Calculated properties

When Mo2Ni3Pt4 intermetallic in C2/m is calculated with r²SCAN, the lightness in the CIE L*a*b* color space is 86, the a* (CIELAB colour) is -2, the CIE b* is -2 and the metric chroma C*_ab is 2. We ran r²SCAN on Au4Ga in Cmmm and found that its lightness in the CIE L*a*b* color space is 91, its a* (CIELAB colour) is 0.00, its CIE b* is 13 and its metric chroma C*_ab is 13. When the erbium tungsten carbide ErWC2 in Pnma is calculated with r²SCAN, the lightness in the CIE L*a*b* color space is 74, the a* (CIELAB colour) is 0.00, the CIE b* is 4 and the metric chroma C*_ab is 4. When ZrIrZn2 intermetallic in Pmmn is calculated with r²SCAN, the lightness in the CIE L*a*b* color space is 78, the a* (CIELAB colour) is -2, the CIE b* is 0.00 and the metric chroma C*_ab is 2. We ran r²SCAN on Y3Al4 intermetallic in Immm and found that its lightness in the CIE L*a*b* color space is 75, its a* (CIELAB colour) is 2, its CIE b* is 4 and its metric chroma C*_ab is 4. We ran r²SCAN on the strontium nickel zinc arsenide Sr2Ni4ZnAs3 in P-4m2 and found that its lightness in the CIE L*a*b* color space is 77, its a* (CIELAB colour) is 2, its CIE b* is 14 and its metric chroma C*_ab is 14. We ran r²SCAN on Hf3ZrPd2 intermetallic in P4mm and found that its lightness in the CIE L*a*b* color space is 81, its a* (CIELAB colour) is 2, its CIE b* is 4 and its metric chroma C*_ab is 4. When the yttrium platinum aluminum germanide YPtAl4Ge2 in R-3m is calculated with r²SCAN, the lightness in the CIE L*a*b* color space is 77, the a* (CIELAB colour) is -1, the CIE b* is 1 and the metric chroma C*_ab is 1. We ran r²SCAN on the lanthanum palladium tin germanide LaPdSnGe in Cmcm and found that its lightness in the CIE L*a*b* color space is 75, its a* (CIELAB colour) is -1, its CIE b* is 1 and its metric chroma C*_ab is 2. We ran r²SCAN on SrMg6In6 intermetallic in Immm and found that its lightness in the CIE L*a*b* color space is 90, its a* (CIELAB colour) is 0.00, its CIE b* is -1 and its metric chroma C*_ab is 1. When B1 C1 Ta2 in Cmcm is calculated with r²SCAN, the lightness in the CIE L*a*b* color space is 73, the a* (CIELAB colour) is 0.00, the CIE b* is -2 and the metric chroma C*_ab is 2. When LaNiRh intermetallic in Imma is calculated with r²SCAN, the lightness in the CIE L*a*b* color space is 78, the a* (CIELAB colour) is 4, the CIE b* is 1 and the metric chroma C*_ab is 4. When Mg5ZnIn2 intermetallic in I4/mmm is calculated with r²SCAN, the lightness in the CIE L*a*b* color space is 95, the a* (CIELAB colour) is 0.00, the CIE b* is 0.00 and the metric chroma C*_ab is 0.00. We ran r²SCAN on RuPt intermetallic in R-3m and found that its lightness in the CIE L*a*b* color space is 91, its a* (CIELAB colour) is 1, its CIE b* is 3 and its metric chroma C*_ab is 4. When Pd4AuGa intermetallic in Cmmm is calculated with r²SCAN, the lightness in the CIE L*a*b* color space is 81, the a* (CIELAB colour) is 2, the CIE b* is 6 and the metric chroma C*_ab is 6. We ran r²SCAN on Ba2CuGa7 intermetallic in P4mm and found that its lightness in the CIE L*a*b* color space is 81, its a* (CIELAB colour) is 1, its CIE b* is 1 and its metric chroma C*_ab is 1. When the scandium tin telluride ScSnTe in P4/nmm is calculated with r2SCAN+rVV10, the lightness in the CIE L*a*b* color space is 73, the a* (CIELAB colour) is -1, the CIE b* is -6 and the metric chroma C*_ab is 6. When HfTiSi2As2 in P4mm is calculated with r²SCAN, the lightness in the CIE L*a*b* color space is 74, the a* (CIELAB colour) is 0.00, the CIE b* is -6 and the metric chroma C*_ab is 6. We ran r²SCAN on the rhodium tin boride Rh3SnB in R-3m and found that its lightness in the CIE L*a*b* color space is 82, its a* (CIELAB colour) is 2, its CIE b* is -2 and its metric chroma C*_ab is 3. When BaHgSn intermetallic in P6_3/mmc is calculated with r²SCAN, the lightness in the CIE L*a*b* color space is 73, the a* (CIELAB colour) is 8, the CIE b* is 6 and the metric chroma C*_ab is 10. When SrCa8Pd6 intermetallic in R-3 is calculated with r²SCAN, the lightness in the CIE L*a*b* color space is 79, the a* (CIELAB colour) is 2, the CIE b* is 10 and the metric chroma C*_ab is 11. We ran r²SCAN on Sc2Ni3Ru intermetallic in R-3m and found that its lightness in the CIE L*a*b* color space is 83, its a* (CIELAB colour) is 2, its CIE b* is 3 and its metric chroma C*_ab is 3. We ran r²SCAN on Cu5Ag2 in C2/m and found that its lightness in the CIE L*a*b* color space is 86, its a* (CIELAB colour) is 2, its CIE b* is 9 and its metric chroma C*_ab is 9. When Cu1 Mg1 Pt2 Ti2 Zn2 in P-4m2 is calculated with r²SCAN, the lightness in the CIE L*a*b* color space is 80, the a* (CIELAB colour) is -3, the CIE b* is 10 and the metric chroma C*_ab is 10. We ran r²SCAN on the scandium copper nitride Sc3CuN in Imma and found that its lightness in the CIE L*a*b* color space is 70, its a* (CIELAB colour) is 0.00, its CIE b* is 1 and its metric chroma C*_ab is 1. We ran r2SCAN+rVV10 on Y4Se3 in R-3m and found that its lightness in the CIE L*a*b* color space is 81, its a* (CIELAB colour) is -4, its CIE b* is 35 and its metric chroma C*_ab is 36. We ran r²SCAN on La3Ag9Au2 intermetallic in Immm and found that its lightness in the CIE L*a*b* color space is 82, its a* (CIELAB colour) is -1, its CIE b* is 11 and its metric chroma C*_ab is 11. When Sr2PtAg3 intermetallic in Cm is calculated with r²SCAN, the lightness in the CIE L*a*b* color space is 79, the a* (CIELAB colour) is -1, the CIE b* is 9 and the metric chroma C*_ab is 9. We ran r²SCAN on the zirconium palladium arsenide ZrPdAs in P-62m and found that its lightness in the CIE L*a*b* color space is 74, its a* (CIELAB colour) is -1, its CIE b* is 1 and its metric chroma C*_ab is 2. When RuRhPd intermetallic in P4/nmm is calculated with r²SCAN, the lightness in the CIE L*a*b* color space is 91, the a* (CIELAB colour) is 0.00, the CIE b* is 3 and the metric chroma C*_ab is 3. We ran r²SCAN on the barium copper gold phosphide BaCu5AuP2 in P4/mmm and found that its lightness in the CIE L*a*b* color space is 74, its a* (CIELAB colour) is -3, its CIE b* is 9 and its metric chroma C*_ab is 9. We ran r²SCAN on Rh3CuIn2 intermetallic in P4/mmm and found that its lightness in the CIE L*a*b* color space is 79, its a* (CIELAB colour) is -1, its CIE b* is 3 and its metric chroma C*_ab is 3.